DFT results

At the HSE06 level, a random substitutional alloy of ZnGe$_{0.25}$Si$_{0.75}$P$_2$ (I$\bar{4}$2d, tetragonal) shows an energy of the lowest conduction band near the k-point (0.14, 0, 1) above the valence-band top of 2.01 eV.